With r2SCAN+SOC, we obtain for mobile electrons in Zn2SnGeN4 (space group I-4) a Seebeck coefficient at 900 K (doping 1e+18 per cm³) of -384 μV/K, a Seebeck coefficient at 900 K (doping 1e+19 per cm³) of -199 μV/K and a Seebeck coefficient at 900 K (doping 1e+20 per cm³) of -72 μV/K. With r2SCAN, we obtain for MgPt2Al5 (space group Immm) a states at the Fermi level of 0.33 per eV per atom. Calculations on Ca2Pt3Ge2 (space group C2/m) with r2SCAN yield a field gradient Vzz (Ca) of 1.63 ×10²¹ V/m², a field gradient's asymmetry (Ca) of 0.38, a quadrupole coupling size (Ca) of 1.61 MHz, a highest NQR line (Ca) of 0.339 MHz and a field gradient Vzz (Ge) of -2.82 ×10²¹ V/m². Calculations on chalcopyrite cadmium germanium phosphide (space group I-42d) with SCAN yield a formation energy of -0.1 eV/atom. As measured, CdGeP2 (I-42d) has a formation enthalpy of -97.2 kJ/mol, or -0.252 eV/atom. Calculations on Pb2ZrTiO6 (space group Cm) with r2SCAN yield a strongest infrared line of 210 cm-1, a strongest infrared line's intensity of 2071 km/mol, a total infrared intensity of 14765 km/mol and a highest polar longitudinal frequency of 722 cm-1. With r2SCAN, we obtain for CaNi2GeSi (space group P4/nmm) a volume of 16 Å³/atom. Calculations on SrMg2Ga2N4 (space group C2/m) with r2SCAN yield a magnetic moment of 0.0 μB/atom. With PET-OMat-S (machine-learned potential), we obtain for ordered Mg0.75Cd0.25S (space group P-43m) a volume of 24 Å³/atom. With r2SCAN+SOC, we obtain for kesterite CZGS (remark: The undoped crystal's own electrons and holes change the coefficient by 10 μV/K or more up to 10¹⁸ per cm³ at 900 K, and the second set's often at heavier doping and lower temperature too. Those values hang on the gap, and on giving electrons and holes the same relaxation time. r2SCAN usually makes a gap too narrow. HSE06 gives these bands a gap of 1.91 eV) a undoped Seebeck coefficient (600 K) of -498 μV/K and a undoped Seebeck coefficient (900 K) of -290 μV/K. Calculations on HfZrIrCu (space group F-43m) with r2SCAN yield a wavelength (dip in reflectance) of 440 nm and a reflectance (dip in reflectance) of 26 %. With r2SCAN+rVV10 with HSE06 band edges, we obtain for Fm-3m Na2Se(110) on Pnna GeAsSe(001) a valence offset (film less substrate) of 0.580 eV and a conduction offset (film less substrate) of 1.25 eV. Calculations on CuNbO3 (space group R-3) with PBEsol (remark: doubtful: two programs disagree under PBEsol) yield a formation energy of -2.0 eV/atom. With r2SCAN, we obtain for Cs2CeF6 (space group P-3m1) a volume of 21 Å³/atom. With r2SCAN+U, we obtain for CaCoAs2O7 (space group P2_1/c) a nearest neighbours (As–O) of 1.67 Å, a nearest neighbours (Co–O) of 2.01 Å and a nearest neighbours (Ca–O) of 2.35 Å. With HSE06, we obtain for Li substituting for Ag in AgCu7 (space group Cmmm) (1 in 4) (remark: doubtful: it includes the strain energy of another functional's geometry) a substitution energy of -0.4 eV. Calculations on Au5BiF8 (space group C2/m) with r2SCAN+SOC (remark: doubtful: it includes the strain energy of another functional's geometry) yield a formation energy of -1.0 eV/atom.